Formula	Space group	Functional	Result	experiment
HfMg	P-3m1, #164	r2SCAN	worst-axis ρ_0λ 39.8 ×10⁻¹⁶ Ω m²	-
Ag2COSc6	Fm-3m, #225	r2SCAN	bulk elastic modulus 104 GPa	-
GdAlO3	Pm-3m	r2SCAN	E_above_hull 70 meV per atom; energy of cohesion 6.74 eV atom⁻¹; volumetric mass density 7.58 g/cm3	GdAlO3 (perovskite, Pnma): density 7.44 g/cm³
La2Pt3Si4Sn	P-4m2, #115	r2SCAN	ratio of absorption cross-section to particle volume for a small sphere suspended in water at wavelengths of 400 to 700 nm 14 μm²/μm³; ratio of absorption cross-section to particle volume for a small sphere suspended in water at wavelengths of 700 to 1350 nm 6.3 μm²/μm³	-